Computed values

Formula; Space group; System; Method; Remark; Surface energy γ [J/m²]
Fe₅Ge₂Ti₃; R3̄m, No. 166; (112̄6) surface, no spin; DFT (r2SCAN); may be polar; 3.14